Simulation summary

Compound  Space group  Method  Result  measured
Th2OCl  P4/nmm  r²SCAN+rVV10  density ρ 8.75 g/cm³; energy of cohesion 6.29 eV per atom; density of states at the Fermi energy 0.131 per eV per atom  -
Be2 K2 S4 Te1  C2/m, no. 12  r²SCAN  density ρ 2.73 g/cm³; decomposition energy ΔE_d (compound minus competing phases) 77 meV per atom; energy of cohesion 3.61 eV per atom  -
AlB2-type TiB₂  -  GGA-PBEsol  density ρ 4.588 g/cm³; mean nearest-neighbor separation 1.949 Å; cell parameter a 3.019 Å; c lattice constant 3.186 Å; average Ti-site bond length (12 nearest neighbors) 2.361 Å  density 4.5 g/cm³ (whisker), a = 3.028, c = 3.228 Å
actinium copper technetium oxide (Ac₂CuTcO₆)  P2₁/c, no. 14  r²SCAN+rVV10  density ρ 9.19 g/cm³; decomposition energy ΔE_d (compound minus competing phases) -30 meV per atom; energy of cohesion 6.19 eV per atom  -